We ran HSE06 + spin-orbit coupling on Al0.9375Ga0.0625As0.5625P0.4375/gallium arsenide on GaAs(001) and found that its conduction band discontinuity ΔEc (positive if higher in GaAs) is 0.085 eV, its valence band discontinuity ΔEv (positive if higher in Al0.9375Ga0.0625As0.5625P0.4375) is -0.695 eV, its calculated band gap Eg of Al0.9375Ga0.0625As0.5625P0.4375 is 1.914 eV and its calculated band gap Eg of GaAs is 1.304 eV.
When InAs0.125P0.875/AlP0.3125Sb0.6875 on In0.5625Al0.4375As(110) is calculated with HSE06 + spin-orbit coupling, the conduction band discontinuity ΔEc (positive if higher in AlP0.3125Sb0.6875) is 0.546 eV, the valence band discontinuity ΔEv (positive if higher in InAs0.125P0.875) is -0.477 eV, the calculated band gap Eg of InAs0.125P0.875 is 1.233 eV and the calculated band gap Eg of AlP0.3125Sb0.6875 is 1.302 eV.
We ran HSE06 + spin-orbit coupling on Si1−xGex (x = 0.5625)/silicon on Si(001) and found that its conduction band discontinuity ΔEc (positive if higher in Si) is -0.196 eV, its valence band discontinuity ΔEv (positive if higher in Si0.4375Ge0.5625) is 0.586 eV, its calculated band gap Eg of Si0.4375Ge0.5625 is 0.733 eV and its calculated band gap Eg of Si is 1.123 eV.
We ran HSE06 + spin-orbit coupling on In0.25Ga0.75P/In0.25Al0.75P on GaAs(110) and found that its conduction band discontinuity ΔEc (positive if higher in In0.25Al0.75P) is -0.166 eV, its valence band discontinuity ΔEv (positive if higher in In0.25Ga0.75P) is 0.421 eV, its calculated band gap Eg of In0.25Ga0.75P is 1.899 eV and its calculated band gap Eg of In0.25Al0.75P is 2.154 eV.
When SrHfxTi1−xO3 (x = 0.5)/lead metastannate on SrHf0.5Ti0.5O3(001) is calculated with a dielectric-dependent hybrid + spin-orbit coupling (remark: this method failed a lab check: barrier for electrons), the conduction band discontinuity ΔEc (positive if higher in PbSnO3) is -0.969 eV.
We ran HSE06 + spin-orbit coupling on AlP1−xSbx (x = 0.5)/aluminum antimonide on InAs0.5P0.5(001) and found that its conduction band discontinuity ΔEc (positive if higher in AlSb) is 0.435 eV, its valence band discontinuity ΔEv (positive if higher in AlP0.5Sb0.5) is -0.446 eV, its calculated band gap Eg of AlP0.5Sb0.5 is 1.26 eV and its calculated band gap Eg of AlSb is 1.25 eV.
When barium titanate/calcium stannate on CaSnO3(001) is calculated with a dielectric-dependent hybrid + spin-orbit coupling (remark: this method failed a lab check: barrier for electrons), the conduction band discontinuity ΔEc (positive if higher in CaSnO3) is 0.712 eV.
When gallium nitride/In0.1875Al0.5625Ga0.25N on GaN(0001) is calculated with HSE06 + spin-orbit coupling, the conduction band discontinuity ΔEc (positive if higher in In0.1875Al0.5625Ga0.25N) is 0.099 eV, the calculated band gap Eg of GaN is 3.223 eV and the calculated band gap Eg of In0.1875Al0.5625Ga0.25N is 3.516 eV.
We ran HSE06 + spin-orbit coupling on AlxGa1−xAs (x = 0.125)/gallium arsenide on In0.3125Ga0.6875As(001) and found that its conduction band discontinuity ΔEc (positive if higher in GaAs) is -0.071 eV, its valence band discontinuity ΔEv (positive if higher in Al0.125Ga0.875As) is -0.073 eV, its calculated band gap Eg of Al0.125Ga0.875As is 1.099 eV and its calculated band gap Eg of GaAs is 0.954 eV.
We ran HSE06 + spin-orbit coupling on Si0.1875Ge0.8125/Si0.90625Sn0.09375 on Si0.25Ge0.75(001) and found that its conduction band discontinuity ΔEc (positive if higher in Si0.90625Sn0.09375) is -0.576 eV and its calculated band gap Eg of Si0.1875Ge0.8125 is 0.932 eV.
When AlxGa1−xN (x = 0.25)/In0.25Al0.125Ga0.625N on ZnO(10−10) is calculated with HSE06 + spin-orbit coupling, the conduction band discontinuity ΔEc (positive if higher in In0.25Al0.125Ga0.625N) is -0.670 eV, the calculated band gap Eg of Al0.25Ga0.75N is 3.43 eV and the calculated band gap Eg of In0.25Al0.125Ga0.625N is 2.53 eV.
When β-Al0.25In0.5Ga1.25O3/β-AlGaO3 on β-Ga2O3(010) is calculated with a dielectric-dependent hybrid + spin-orbit coupling, the conduction band discontinuity ΔEc (positive if higher in β-AlGaO3) is 1.40 eV, the calculated band gap Eg of β-Al0.25In0.5Ga1.25O3 is 4.58 eV and the calculated band gap Eg of β-AlGaO3 is 6.12 eV.
When In0.3125Al0.375Ga0.3125As0.4375P0.5625/Al0.1875Ga0.8125As0.6875P0.3125 on GaAs(001) is calculated with HSE06 + spin-orbit coupling, the conduction band discontinuity ΔEc (positive if higher in Al0.1875Ga0.8125As0.6875P0.3125) is 0.016 eV, the valence band discontinuity ΔEv (positive if higher in In0.3125Al0.375Ga0.3125As0.4375P0.5625) is -0.217 eV, the calculated band gap Eg of In0.3125Al0.375Ga0.3125As0.4375P0.5625 is 1.977 eV and the calculated band gap Eg of Al0.1875Ga0.8125As0.6875P0.3125 is 1.776 eV.
When Zn0.875Cd0.125Se0.4375Te0.5625/zinc telluride on ZnTe(001) is calculated with HSE06 + spin-orbit coupling, the conduction band discontinuity ΔEc (positive if higher in ZnTe) is 0.559 eV, the valence band discontinuity ΔEv (positive if higher in Zn0.875Cd0.125Se0.4375Te0.5625) is -0.194 eV, the calculated band gap Eg of Zn0.875Cd0.125Se0.4375Te0.5625 is 1.624 eV and the calculated band gap Eg of ZnTe is 1.989 eV.
When PbTiO3/BaTiO3 on PbTiO3(001) is calculated with a dielectric-dependent hybrid + spin-orbit coupling (remark: this method failed a lab check: barrier for electrons), the conduction band discontinuity ΔEc (positive if higher in BaTiO3) is -0.110 eV.
We ran a dielectric-dependent hybrid + spin-orbit coupling on KTaxNb1−xO3 (x = 0.25)/potassium tantalate on SrTiO3(001) (remark: this method failed a lab check: barrier for electrons) and found that its conduction band discontinuity ΔEc (positive if higher in KTaO3) is 0.579 eV.